Task: estimate the r2SCAN result for InGaAlP3 (Imm2).
Answer: unit cell volume (12 atoms) 264.9 Å³

Q: What does HSE06 give for Mg2HgZnSe4 (Cm)?
A: The unit cell volume is 420.1 Å³, the number of formula units Z is 2 and the volume per atom is 26.26 Å³.

Task: estimate the SevenNet-0 (machine-learned potential) result for tetragonal LuYGa$_{2}$O$_{6}$ (P4/mmm, tetragonal).
Answer: unit cell volume 111.6 Å³ and number of atoms in the cell 10

Task: estimate the PBEsol result for tetragonal B$_{2}$AlSb$_{3}$ (I-4m2, tetragonal).
Answer: unit cell volume 256.7 Å³ and number of atoms in the cell 12

Q: What does r2SCAN give for monoclinic KAgRe$_{2}$O$_{8}$ (C2/m, monoclinic)?
A: The unit cell volume is 394.6 Å³, the number of atoms in the cell is 24 and the volume per atom is 16.44 Å³.

Task: estimate the r2SCAN result for KAgSiF6 (F-43m).
Answer: unit cell volume (36 atoms) 555.0 Å³

Q: What does r2SCAN give for orthorhombic MgZr$_{3}$O (Cmcm, orthorhombic)?
A: The unit cell volume (Z = 4) is 370.2 Å³.

Task: estimate the r2SCAN+rVV10 result for monoclinic KUI$_{6}$ (C2/m, monoclinic).
Answer: unit cell volume (Z = 2) 735.5 Å³ and volume per atom 45.97 Å³

Task: estimate the PBEsol result for rhombohedral BiAlO$_{3}$ (R3c, rhombohedral).
Answer: unit cell volume (hexagonal axes, Z = 6) 330.3 Å³

Task: estimate the optB88-vdW result for CsCl-type TmCd.
Answer: unit cell volume 49.48 Å³, number of formula units Z 1 and volume per atom 24.74 Å³

Q: What does PBE give for hexagonal TaNbC$_{2}$ (P-6m2, hexagonal)?
A: The unit cell volume is 52.65 Å³ and the number of formula units Z is 1.

Q: What does MACE-MPA-0 (machine-learned potential) give for Ga2B3P5 (Imm2)?
A: The unit cell volume (Z = 2) is 292.2 Å³ and the volume per atom is 14.61 Å³.

Q: What does MACE-MPA-0 (machine-learned potential) give for orthorhombic Pb$_{5}$Hf$_{4}$ZrO$_{15}$ (Cmm2, orthorhombic)?
A: The unit cell volume is 735.1 Å³, the number of formula units Z is 2 and the volume per atom is 14.70 Å³.

Q: What does SevenNet-l3i5 (machine-learned potential) give for pyrochlore Lu2Zr2O7 (Fd-3m)?
A: The unit cell volume is 1145 Å³ and the number of formula units Z is 8.

Task: estimate the r2SCAN+rVV10 result for monoclinic Cu$_{2}$ZnSnTe$_{3}$S (Cm, monoclinic).
Answer: unit cell volume 413.0 Å³, number of atoms in the cell 16 and volume per atom 25.81 Å³

Q: What does r2SCAN give for KFe4S5 (C2/m)?
A: The unit cell volume is 962.8 Å³, the number of atoms in the cell is 40 and the volume per atom is 24.07 Å³.